NaUBrCl4 in C2/m, no. 12 by r2SCAN+U => saturation magnetization 0.092 T
SrYMg2 in P4/mmm, no. 123 by r²SCAN => saturation magnetization 0.026 T, electron spin polarisation at ε_F -12 %
Ta4MnNi in I422, no. 97 by r²SCAN => saturation magnetization 0.17 T, electron spin polarisation at ε_F -4 %
Co3Te8 in R-3, no. 148 by r²SCAN => saturation magnetization 0.044 T, electron spin polarisation at ε_F 88 %